| Compound | Space group | Functional | Remark | Result |
|---|---|---|---|---|
| Zn8Ni4La | #139 | r²SCAN | - | unit cell volume 370.5 Å³; number of formula units Z 2; volume per atom 14.25 Å³ |
| ordered ZnIn3.75Ga0.25ON4 | #1 | r2SCAN+rVV10 | - | cell volume (40 atoms) 580.4 Å³ |
| V5Cs2O13 | #107 | r2SCAN+U | - | volume of the conventional unit cell 716.0 Å³; number of atoms in the cell 40 |
| Sn2TiHfC4 | #156 | HSE06 | - | volume of the conventional unit cell 121.8 Å³; number of formula units Z 1 |
| FeTl2BiO6 | #146 | r²SCAN | not the ground state | cell volume (hexagonal axes) 411.6 Å³; number of formula units Z 3; volume per atom 13.72 Å³ |
| MgCN2 | I-42d | HSE06 | - | conventional cell volume 448.7 Å³; number of atoms in the cell 32 |
| HgMg2S2Te | #36 | PBEsol | - | unit-cell volume 631.7 Å³; number of formula units Z 4 |
| PdMnK2Cl6 | #87 | r2SCAN+U | - | unit cell volume 508.0 Å³; number of atoms in the cell 20 |
| elpasolite Cs2LiYCl6 | Fm-3m | r²SCAN | - | cell volume V 1155 Å³; number of formula units Z 4 |
| Ga2CoMn | #139 | r²SCAN | - | cell volume (Z = 2) 104.6 Å³; volume per atom 13.08 Å³ |
| Fe2PtNi | P3m1 | SevenNet-0 (machine-learned potential) | - | volume of the conventional unit cell (4 atoms) 49.27 Å³ |
| Ag3PS4 | #215 | vdW-DF-cx | - | unit cell volume (8 atoms) 173.3 Å³; volume per atom 21.66 Å³ |
| WMoCSi | P3m1 | PET-MAD-S 1.6 (machine-learned potential) | - | cell volume (4 atoms) 49.98 Å³ |
| PtTe | #194 | AM05 | - | unit-cell volume (Z = 2) 85.10 Å³ |
| TaSbO5 | #6 | AM05 | - | unit cell volume 98.85 Å³; number of atoms in the cell 7 |
| Ti4Cs2O9 | #12 | HSE06 | - | volume of the unit cell (Z = 4) 905.4 Å³ |